We ran r2SCAN+U on the (110) surface of VO2 [Pca21] (ending in O over V) and found that its theoretical gap at face is 0.59 eV.